crystal & symmetry & method & net spin moment [μ_B/atom] \\
\hline
CuPbLiO4 & Imma, #74 & DFT-r2SCAN & 0.0 \\
cesium chromium trichloride (CsCrCl3) & C222_1, #20 & r2SCAN+rVV10 & 0.0 \\
WAg2Se4 & I-42m, #121 & rev-vdW-DF2 & 0.0 \\
α-manganese dioxide & - & r2SCAN+rVV10 & 0.0 \\
Cd3La2As4 & P3m1, #156 & DFT-r2SCAN & 0.0 \\
Fe2KO4 & I-4, #82 & r2SCAN+U & 0.1 \\
chalcopyrite magnesium silicon nitride & I-42d, #122 & DFT-r2SCAN & 0.0 \\
cesium dichloroiodide (CsICl2) & Pnnm, #58 & r2SCAN+rVV10 & 0.0 \\
Yb2GeS4 & P21/m & DFT-r2SCAN & 0.0 \\
La2AgRuO6 & P21/c & DFT-r2SCAN & 0.0 \\
AgPd2Mg & P4/mmm, #123 & DFT-r2SCAN & 0.0 \\
Cd(NO3)Br & P1 & r2SCAN+rVV10 & 0.0 \\